First-principles data

compound & space group & theory & result \\
\hline
monoclinic NaPr$_{2}$OsO$_{6}$ & #14 & r2SCAN & volume of the conventional unit cell (Z = 2) 264.6 Å³ \\
rhombohedral TiW$_{3}$S$_{6}$Se$_{2}$ & #166 & PBEsol & unit cell volume (hexagonal axes) 639.9 Å³; number of formula units Z 3; volume per atom 17.77 Å³ \\